According to r²SCAN, GaHf2Si in #11 has a C44 of 147 GPa, a C55 of 84.6 GPa, a C66 of 77.9 GPa, a C15 of -26.2 GPa, a C25 of 16.7 GPa and a C35 of -11.3 GPa.

According to r²SCAN, Pr2OSe2 in #14 has a C11 of 120 GPa, a C12 of 59.7 GPa, a C13 of 45.6 GPa, a C22 of 117 GPa, a C23 of 64.2 GPa and a C33 of 129 GPa.

At the r²SCAN level, spinel Rh2NiS4 shows a C11 of 164 GPa, a C12 of 76.4 GPa and a C44 of 41.9 GPa.

According to r²SCAN, CuTl2AsO4 in #4 has a C46 of 1.0 GPa.

According to r2SCAN+rVV10, InCuTeS in #24 has a C44 of 29.7 GPa, a C55 of 31.4 GPa and a C66 of 35.2 GPa.

According to r2SCAN+rVV10 and r2SCAN, Ag2SnSe2S in Cmc21 has a C11 of 49.7 GPa, a C12 of 43.0 GPa, a C13 of 36.2 GPa, a C22 of 70.6 GPa, a C23 of 42.2 GPa and a C33 of 80.1 GPa.

According to r²SCAN, Sn4Pd2Sr3 in #12 has a C44 of 32.0 GPa, a C55 of 29.6 GPa, a C66 of 32.8 GPa, a C15 of -12.5 GPa, a C25 of -7.7 GPa and a C35 of -12.8 GPa.

At the r²SCAN level, Ir2RhMg3Y2La in #38 shows a C11 of 126 GPa, a C12 of 73.8 GPa, a C13 of 78.9 GPa, a C22 of 131 GPa, a C23 of 62.4 GPa and a C33 of 120 GPa.

At the r²SCAN level, IrTa3Zr2 in #194 shows a C11 of 281 GPa, a C12 of 113 GPa, a C13 of 150 GPa, a C33 of 301 GPa and a C44 of 87.2 GPa.

According to r²SCAN, Sr2Ni5Ge4 in C2/m has a C46 of -10.6 GPa.

At the r²SCAN level, Ag2In2Ga in C2/m (remark: elastically unstable) shows a C44 of 10.3 GPa, a C55 of 16.2 GPa, a C66 of 4.7 GPa, a C15 of -0.4 GPa, a C25 of -2.6 GPa and a C35 of -20.3 GPa.

At the r²SCAN level, Ru2MoV in #123 shows a C11 of 461 GPa, a C12 of 158 GPa, a C13 of 220 GPa, a C33 of 403 GPa, a C44 of 111 GPa and a C66 of 82.4 GPa.